Computed values

According to DFT (r2SCAN), the (111) surface plane of orthorhombic TiBi2 [Fddd] has a workfunction of 4.26 eV. According to r2SCAN + SOC, holes in SrSnSe2 [Cm] (remark: The undoped crystal's own electrons and holes change the coefficient by 10 μV/K or more up to 10¹⁸ per cm³ at 600 K and up to 10¹⁹ at 900 K, and the second set's often at heavier doping and lower temperature too. Those values hang on the gap, and on giving electrons and holes the same relaxation time. r2SCAN usually makes a gap too narrow. HSE06 gives these bands a gap of 0.62 eV) has a thermoelectric power (TEP) at 600 K with doping of 1e+18 per cubic centimetre of 407 uV/K, a thermoelectric power (TEP) at 600 K with doping of 1e+19 per cubic centimetre of 231 uV/K and a thermoelectric power (TEP) at 600 K with doping of 1e+20 per cubic centimetre of 111 uV/K. At the DFT (r2SCAN) level, orthorhombic Ca5Ga6 [Cmmm] shows a lightness (L*) of 76, a CIE 1976 a* coordinate of 2, a CIELAB b* of 6 and a C* of 7. At the DFT (r2SCAN) level, the (001) surface plane of tetragonal Cu3VO4 [I-42m] (a half-occupied layer of Cu termination above 2 O, from the bulk band edges) shows a VBM depth below vacuum of 4.35 eV. At the hybrid DFT (HSE06) level, triclinic Tl2PbCrCl6 [P-1] shows a magnitude of the largest Cr magnetic moment within atomic spheres of 3.44 μB. According to SOGGA, monoclinic Mg2Sn2P3As [C2] has a polycrystalline transverse sound velocity of 2.528 km s⁻¹ and a θ_D^el of 287.5 K. According to hybrid DFT (HSE06), SrLaCuGaO5 [Cc] has a calculated band gap of 3.03 eV. According to DFT (r2SCAN), orthorhombic La2Mg4CuAu [Amm2] has an average Bader charge of La of 1.12 e, an average Bader charge of Mg of 0.91 e, an average Bader charge of Cu of -2.78 e and an average Bader charge of Au of -3.08 e. At the r2SCAN+rVV10 level, non-crystalline Ge5Te64Se31 (remark: a learned potential made the glass) shows a vibrational specific heat (harmonic, T = 100 K) of 0.184 J/(g K), a vibrational specific heat (harmonic, T = 150 K) of 0.205 J/(g K), a vibrational specific heat (harmonic, T = 200 K) of 0.214 J/(g K), a vibrational specific heat (harmonic, T = 250 K) of 0.218 J/(g K), a vibrational specific heat (harmonic, T = 300 K) of 0.221 J/(g K) and a vibrational specific heat (harmonic, T = 400 K) of 0.224 J/(g K). According to DFT (r2SCAN), orthorhombic Zr3PdPt2ZnIn2 [Amm2] has a ħω_p (intraband, unscreened) of 3.03 eV, a smallest principal value of unscreened ħω_p of 0.96 eV, a lowest bulk plasmon energy of 13.10 eV, an absorptance averaged over the solar spectrum in the opaque limit of 45 %, a visible light transmittance of a 10 nm film of 18 % and a spectral extent of optical hyperbolicity of 0.39 eV. According to PET-OMAD-S+D3(BJ) (machine-learned potential), AgCN [R3m] (-1% biaxial strain in the (11-20) plane) (remark: doubtful: it relaxed to a cell whose proportions differ from the given one's by over 8%) has a V/N of 15.9 Å³ per atom. At the r2SCAN+rVV10 level, non-crystalline Ag25Te66Se9 (remark: a learned potential made the glass) shows a vibrational specific heat (harmonic, T = 100 K) of 0.180 J/(g K), a vibrational specific heat (harmonic, T = 150 K) of 0.196 J/(g K), a vibrational specific heat (harmonic, T = 200 K) of 0.202 J/(g K), a vibrational specific heat (harmonic, T = 250 K) of 0.205 J/(g K), a vibrational specific heat (harmonic, T = 300 K) of 0.207 J/(g K) and a vibrational specific heat (harmonic, T = 400 K) of 0.209 J/(g K). At the r2SCAN+U level, cubic MnF2 [Pa-3] shows an antiferromagnetic transition temperature of 9.6 K, a MFA critical temperature T_c of 27 K, a Weiss temperature θ_W of -80 K and an energy span of the magnon dispersion of 5.5 meV. Experiment gives MnF2 (phase not stated) a Curie-Weiss temperature of -82 K (body-centred tetragonal magnetic ion lattice). Experiment gives MnF2 (rutile, P42/mnm) a Néel temperature of 68 K. At the DFT (r2SCAN) level, cubic HfRh2Zn [Fm-3m] shows a 11 component of the elastic stiffness tensor in Voigt notation of 289 GPa, a 12 component of the elastic stiffness tensor in Voigt notation of 157 GPa and a 44 component of the elastic stiffness tensor in Voigt notation of 96.8 GPa. According to HSE06+D3(BJ), a germanium-on-sulfur substitution (site 3 of 4) in 6R-TaS2 (1 in 16) has an energy of substitution of 3.40 eV. According to DFT (r2SCAN), Pd4InSb [Pnma] has a N(E_F) including spin-orbit coupling of 0.25 per eV per atom. At the hybrid DFT (HSE06) level, monoclinic KFe2Mo2O10H3 [C2/m] shows a magnitude of the largest Fe magnetic moment within atomic spheres of 3.45 μB. At the DFT (r2SCAN) level, tetragonal La2YRh4As3 [P-4m2] shows an incompressibility of 123 GPa. At the PET-OMat-S+D3(BJ) (machine-learned potential) level, rhombohedral As2SSe2 [R-3m] shows a lowest zone-centre optic mode frequency (negative when imaginary) of 60.05 cm^-1. At the DFT (r2SCAN) level, tetragonal Cr2CoNi9 [P4/mmm] shows a ρλ product along the least favorable axis of 18.2 ×10⁻¹⁶ Ω m² and a current spin polarization of 18 %. According to DFT (r2SCAN), Ba3ZnNb2O9 [P-3m1] has a ΔE_f of -3.02 eV atom⁻¹. According to hybrid DFT (HSE06), K2Mg2SbP [P4mm] has a calculated band gap of 1.87 eV. At the DFT (r2SCAN) level, orthorhombic Li3AlSiO5 [Pna21] shows a √⟨u²⟩ per Cartesian component for Li at 298 K of 0.103 Å, a √⟨u²⟩ per Cartesian component for Al at 298 K of 0.066 Å, a √⟨u²⟩ per Cartesian component for Si at 298 K of 0.065 Å and a √⟨u²⟩ per Cartesian component for O at 298 K of 0.080 Å. At the r2SCAN+rVV10 level, orthorhombic SnGe2TeSe2 [Cmc21] shows a Bader volume averaged over Sn sites of 23.8 Å3, a Bader volume averaged over Ge sites of 22.2 Å3, a Bader volume averaged over Te sites of 34.7 Å3 and a Bader volume averaged over Se sites of 31.1 Å3.